r²SCAN-L gives Hf2ScKO6 (Imm2) a cell volume (Z = 2) of 253.5 Å³.
vdW-DF-cx gives InAlNSb (P3m1) a cell volume of 88.23 Å³ and a number of atoms in the cell of 4.
r²SCAN gives Zn3TeS2 (Cc) a unit cell volume (24 atoms) of 534.7 Å³.
TM gives GaCu2Ti (P4/mmm) a unit-cell volume (Z = 1) of 53.73 Å³ and a volume per atom of 13.43 Å³.
PBEsol predicts that Ru2CaC2 (I4/mmm) has a volume of the unit cell (10 atoms) of 139.1 Å³ and a volume per atom of 13.91 Å³.
HSE06 predicts that Mo3TiC2Ge2 (P3m1) has a unit cell volume of 104.2 Å³ and a number of formula units Z of 1.
MACE-MPA-0+D3(BJ) (machine-learned potential) gives GeO2 (P6_3/mmc) a cell volume (Z = 4) of 254.6 Å³.
PBEsol predicts that Ta3Ni (Pm-3n) has a unit cell volume of 127.8 Å³, a number of atoms in the cell of 8 and a volume per atom of 15.98 Å³.
r²SCAN+U+rVV10 predicts that ReCuO4 (I-4) has a unit cell volume of 182.2 Å³ and a number of formula units Z of 2.
HSE06 predicts that MgKSbBr2Cl4 (C2) has a cell volume V (18 atoms) of 575.6 Å³.
PBE gives CuAg2AuSn2 (P-3m1) a cell volume V (6 atoms) of 118.1 Å³.
r²SCAN predicts that Ba2TaSnO6 (P4/mmm) has a cell volume V (10 atoms) of 145.2 Å³ and a volume per atom of 14.52 Å³.
r²SCAN predicts that Zn3B2O6 (P-1) has a conventional cell volume (Z = 4) of 508.2 Å³.
r²SCAN gives GaInHf6N (F-43m) a unit cell volume (36 atoms) of 676.7 Å³ and a volume per atom of 18.80 Å³.
r²SCAN gives Rh5IrW2 (Amm2) a cell volume V of 225.7 Å³, a number of formula units Z of 2 and a volume per atom of 14.11 Å³.
PET-MAD-S 1.6 (machine-learned potential) gives BiInK2Cl6 (R3) a unit cell volume (hexagonal axes, Z = 3) of 1015 Å³ and a volume per atom of 33.84 Å³.